Simulation summary

## BaAuP (P-6m2)
SevenNet-0 (machine-learned potential) results
volume of the unit cell: 238.7 Å³
number of formula units Z: 3

## monoclinic Al6P2As3Sb (Cm)
GFN1-xTB (tight binding) results
volume of the unit cell: 527.3 Å³
number of atoms in the cell: 24
volume per atom: 21.97 Å³

## rhombohedral Ge3Sn6C (R3m)
r²SCAN+SOC results
volume of the unit cell (hexagonal axes): 824.1 Å³
number of atoms in the cell: 30

## monoclinic Rb2MoO4
r²SCAN results
volume of the unit cell: 567.0 Å³
number of formula units Z: 4
volume per atom: 20.25 Å³